Calculated properties

| crystal | symmetry | case | method | result |
|---|---|---|---|---|
| AuIn2Ga | R3m | - | DFT (r2SCAN) | unscreened plasma energy of free electrons 7.52 eV; least unscreened plasma energy over polarisations 7.19 eV; lowest plasmon 11.22 eV; plasmonic quality −ε1/ε2 at 633 nm 1.3; sunlight absorbed by an opaque piece 20 %; daylight through a 10 nm film 20 % |
| Pt2NiAg3 | #12 | - | DFT-PBEsol | bulk modulus 186 GPa |
| MgCo6Ga6 | #71 | - | DFT (r2SCAN) | states at the Fermi level 0.43 per eV per atom |
| Hf4NiGe4 | C2/m | - | DFT (r2SCAN) | volume 17.1 Å³/atom |
| LaHo3S6 | #11 | (Ho_La + La_Ho) defect complex, charge: 0 | DFT (r2SCAN) | energy to exchange two nearby atoms 0.60 eV |
| monoclinic LuNiO3(0 1 0) surface | - | top layer 2 O, then Lu | DFT (r2SCAN) | surface energy 1.64 J/m2 |
| Pb3O4 | P42/mbc | electrons | HSE06 with spin–orbit coupling | Seebeck coefficient at 300 K (doping 1e+18 per cm³) -364 μV/K; Seebeck coefficient at 300 K (doping 1e+19 per cm³) -178 μV/K; Seebeck coefficient at 300 K (doping 1e+20 per cm³) -54 μV/K |
| La3AuGeSe7 | #173 | - | r2SCAN+rVV10 | rms displacement along one axis at 298 K (La) 0.091 Å; rms displacement along one axis at 298 K (Au) 0.109 Å; rms displacement along one axis at 298 K (Ge) 0.091 Å; rms displacement along one axis at 298 K (Se) 0.095 Å |
| FeB-type ThSi(1 0 1) surface | - | top layer Th, then Th and Si | DFT (r2SCAN) | work function 2.68 eV |
| Sn3F8 | #14 | - | r2SCAN+rVV10 | mean electron mass 0.78 m_e |
| Li3MgHf12N16 | #38 | - | DFT (r2SCAN) | shear modulus 185 GPa; Young's modulus 446 GPa |
| SrGa2UBr8 | #10 | - | r2SCAN+U | magnetisation 0.052 T |